We ran r2SCAN+rVV10 on KCdGeAs2 (space group P-1) and found that its cell volume (20 atoms) is 518.6 Å³.
When AgEuHfWO6 (space group F-43m) is calculated with SevenNet-0 (machine-learned potential), the cell volume (Z = 4) is 534.4 Å³ and the volume per atom is 13.36 Å³.
We ran r2SCAN+SOC on BaRuP (space group P4/nmm) and found that its cell volume is 164.6 Å³ and its number of atoms in the cell is 6.
When InSiTe3 (space group R-3) is calculated with r2SCAN+rVV10, the cell volume (hexagonal axes) is 939.0 Å³ and the number of formula units Z is 6.
We ran r2SCAN on NdRh2Si2 (space group I4/mmm) and found that its cell volume is 169.6 Å³ and its number of formula units Z is 2.
When Ca8Rh2Ge (space group Cm) is calculated with r2SCAN, the cell volume (22 atoms) is 652.5 Å³.
We ran PBE+D3(BJ) on 1T-HfSe2 (space group P-3m1) and found that its cell volume (Z = 1) is 72.62 Å³.
We ran r2SCAN+rVV10 on BaHgSe2 (space group Pmc2_1) and found that its cell volume (16 atoms) is 496.2 Å³.
We ran HSE06 on Pt3Sn4 (space group C2/m) and found that its cell volume is 288.6 Å³ and its number of atoms in the cell is 14.
We ran LDA on CsRbI8 (space group Pc) and found that its cell volume is 834.4 Å³ and its number of formula units Z is 2.
When La3RhGa (space group C2/m) is calculated with r2SCAN, the cell volume is 566.2 Å³ and the number of formula units Z is 4.
When ScInAlN3 (space group C2/c) is calculated with PET-OMAD-S (machine-learned potential), the cell volume is 258.0 Å³ and the number of atoms in the cell is 24.